r²SCAN+rVV10 run on HgCd2AsAt3 [Pmm2] finished: net magnetic moment = 0.00 μB/atom
HSEsol run on SbAsP2 [P1], atomically thin sheet, 2L (remark: doubtful: the step to a band edge, which was taken from another method's bands, may not hold here) finished: calculated smallest direct gap = 0.655 eV